Computed values

zinc-blende SiGe, phosphorus-hydrogen pair (P_Si–Hᵢ), an ordered alloy by HSE06 -> total spin moment for q = 0 0 μB
C (space group Fd-3m), B on C's site next to a vacancy of C by HSE06 -> total spin moment for q = +1 0 μB, total spin moment for q = 0 1 μB, total spin moment for q = -1 2 μB, total spin moment for q = -2 1 μB
beta-Ga₂O₃ (space group C2/m), calcium-magnesium pair (Ca_Ga–Mg_Ga) by HSE06 -> total spin moment for q = 0 0 μB, total spin moment for q = -1 1 μB, total spin moment for q = -2 0 μB
zinc-blende GaAs, silicon-silicon pair (Si_As–Si_Ga) by HSE06 -> total spin moment for q = 0 0 μB
CuAu-I ordered GaInAs₂, beryllium-carbon pair (Be_Ga–C_As), an ordered alloy by HSE06 -> total spin moment for q = -2 0 μB
ZrHfO₄ (space group Pc), silicon-strontium pair (Si_Hf–Sr_Hf), an ordered alloy by HSE06 -> total spin moment for q = -2 0 μB
4H-SiC (space group P6₃mc), titanium-fluorine pair (Ti_Si–Fᵢ) by HSE06 -> total spin moment for q = +1 0 μB, total spin moment for q = -1 0 μB
monoclinic ZrO₂ (space group P2₁/c), fluorine-nitrogen pair (F_O–N_O) by HSE06 -> total spin moment for q = +3 1 μB, total spin moment for q = 0 0 μB, total spin moment for q = -1 1 μB
HfSiO4 (space group I41/amd), B on Si's site next to B on Si's site by HSE06 (remark: the host may rearrange around B_Si–B_Si(+1); a lower state of B_Si–B_Si(+1) may be missing) -> total spin moment for q = +1 1 μB